Computed values

Task: estimate the r²SCAN+rVV10 result for Pnma NiSi(001) on P-3m1 CaMg2Bi2(10-11) (remark: this method failed a lab check: work of separation).
Answer: W$_{sep}$ 1.12 J/m^2

Q: What does r²SCAN+U give for LiCrSi2O6 (space group C2/c)?
A: The m$_{h}$* (∥ b) is 9.3 m_e and the hole mass along the a-axis is 9.6 m_e.

Task: estimate the DFT-r2SCAN result for Ta$_{2}$Nb$_{2}$Ru (space group I4/mmm, No. 139).
Answer: net spin moment 0.00 μB per atom

Task: estimate the r²SCAN-L result for BaAuIn$_{3}$ (space group I4mm, No. 107).
Answer: average DOS within approximately ±0.2 eV of the Fermi level 0.402 states/eV per atom